orthorhombic Fe3Pt4Zn [Pmmm, #47] by DFT-r2SCAN => distance to the convex hull 35 meV per atom, cohesive energy 5.15 eV/atom, electronic DOS g(E_F) 0.46 per eV per atom, unrenormalized Sommerfeld coefficient γ_0 8.72 mJ/(mol K²), ρ_calc 14.99 g/cm³, formation enthalpy with spin-orbit coupling -0.362 eV/atom
amorphous Ti61Bi39 oxide by r²SCAN+rVV10 (remark: a learned potential made the glass) => vibrational entropy at 300 K 2.61 k_B per atom, zero-point energy per atom 65.0 meV per atom